tetragonal HgIn₂Te₄ in No. 111 | mBEEF | unit cell volume 258.1 Å³ | number of formula units Z 1 | volume per atom 36.87 Å³
Pb3ZnTe4 in P-43m | DFT (LDA) | unit cell volume (Z = 1) 326.6 Å³
orthorhombic AgCuInNi₂Sn in No. 38 | DFT-r2SCAN | cell volume (Z = 2) 208.0 Å³ | volume per atom 17.33 Å³
cubic AlMgY in No. 216 | DFT-PBEsol | cell volume 313.6 Å³ | number of formula units Z 4
triclinic CaNiO₇P₂ in No. 2 | r2SCAN+U | unit cell volume (Z = 2) 248.4 Å³
orthorhombic Cd₄FO₃ in No. 31 | DFT-r2SCAN | unit-cell volume 273.8 Å³ | number of atoms in the cell 16
AlCTi₂ MAX phase in No. 194 | MACE-MPA-0 (machine-learned potential) | volume of the unit cell (Z = 2) 110.8 Å³
PtIn2 in Fm-3m | N12 | unit cell volume (12 atoms) 260.3 Å³